Computed values

* CaZnSiGeN4 (space group I-4): hybrid DFT (HSE06) hole mass (harmonic mean over directions) 1.537 m_e, energy of mixing from CaZnSi2N4 and CaZnGe2N4 in the I-4 structure 14.60 meV/atom
* SrAg4In8 (space group I4/mmm, #139): DFT (r2SCAN) superconducting temperature at other mu star (0.10) 1.3 K, superconducting temperature at other mu star (0.16) 0.48 K
* VCo5Ir6 (space group Immm, #71): DFT (r2SCAN) electrons per atom (filled shells, V 3d) 3.9, band centre from the Fermi level (filled shells, V 3d) -2.69 eV, electrons per atom (filled shells, Co 3d) 7.6, band centre from the Fermi level (filled shells, Co 3d) -2.75 eV, electrons per atom (filled shells, Ir 5d) 8.0, band centre from the Fermi level (filled shells, Ir 5d) -3.55 eV
* Zr2TiS6 (space group C2/m): HISS computed smallest direct gap 1.876 eV
* B20 MnSi: DFT (r2SCAN) shear modulus 106 GPa, Young's modulus 268 GPa
* RhIrS3 (space group Pca21, #29), (010) facet: r²SCAN+rVV10 surface energy 1.10 J/m2
* SrZrN2 (space group R-3m, #166): strained cells' levels (r²SCAN, without spin-orbit coupling) holes' deformation potential 3.6 eV
* Au4CuIn (space group F-43m, #216): DFT-PBEsol density of states within about 0.2 eV of the Fermi level 0.385 states/eV per atom
* Cd5Hg2S6Se (space group R3m, #160): DFT-PBEsol computed band gap 0.00 eV
* Rh4Zn3In (space group R-3m, #166): DFT (r2SCAN) field gradient Vzz (In) 0.93 ×10²¹ V/m², field gradient's asymmetry (In) 0.00, quadrupole coupling size (In) 17.3 MHz, highest NQR line (In) 2.88 MHz
* Fe7Ni5 (space group C2/m, #12), double counting: fixed, bands: r2scan, kelvin: 300: r²SCAN+DMFT at 300 K with a fixed double counting magnetic ions' share of the states at the poorer edge of the gap by DMFT, taken as 0 if there is no gap or a wide band sets it 0.00 %
* Cs2RbPO4 (space group Imm2): DFT (r2SCAN) nearest neighbours (P–O) 1.55 Å, nearest neighbours (Rb–O) 2.65 Å, nearest neighbours (Cs–O) 2.94 Å
* NiPtAg2O4 (space group P2/m, #10), -1.5% uniaxial strain along [010]: DFT (r2SCAN) lowest optical phonon at the zone centre (negative if imaginary) 11.63 cm⁻¹
* LaVN2 (space group C2, #5): DFT (r2SCAN) elastic constant (C11) 214 GPa, elastic constant (C12) 95.2 GPa, elastic constant (C13) 90.5 GPa, elastic constant (C22) 192 GPa, elastic constant (C23) 102 GPa, elastic constant (C33) 246 GPa
* HfBeGa2 (space group P4/mmm, #123), (111) facet: DFT-PBEsol surface energy 1.65 J/m2
* Li2InAl (space group R-3m), (01-12) surface: DFT (r2SCAN) surface energy 0.61 J/m2
* ordered Sc1.5In0.5N (space group P63/mmc, #194), Cl_i: DFT (r2SCAN) volume that one added Cl atom takes up 24.8 Å³, change of the cell's net moment with one Cl atom added 0.00 μB
* Li3Sb (space group Fm-3m, #225): DFT (r2SCAN) (remark: without LO-TO splitting) highest zone-center phonon frequency 337 cm-1
* fcc Nd (space group Fm-3m, #225): DFT (r2SCAN) absorption of a small sphere in water (400 to 700 nm) 17 μm²/μm³, absorption of a small sphere in water (700 to 1350 nm) 3.9 μm²/μm³
* BaZnAm2O5 (space group I4/mcm, #140): hybrid DFT (HSE06) computed band gap 2.60 eV
* CsTl3Br8 (space group P-3m1): r²SCAN+rVV10 mean Bader charge (Cs) 0.88 e, mean Bader charge (Tl) 0.98 e, mean Bader charge (Br) -0.48 e
* ZnHfN2 (space group I41/amd, #141): PET-MAD-S 1.6 (machine-learned potential) (remark: without LO-TO splitting) highest zone-center phonon frequency 570 cm-1
* MoIr3 (space group P63/mmc, #194): DFT (r2SCAN) plasma frequency 5.60 eV, rms Fermi velocity 5.50 ×10⁵ m/s, resistivity times mean free path 9.14 ×10⁻¹⁶ Ω m², lowest plasma frequency 5.50 eV, highest plasma frequency 5.80 eV, resistivity times mean free path along best axis 8.42 ×10⁻¹⁶ Ω m²
* Mg2PdO4 (space group Imma, #74): hybrid DFT (HSE06) computed band gap 2.46 eV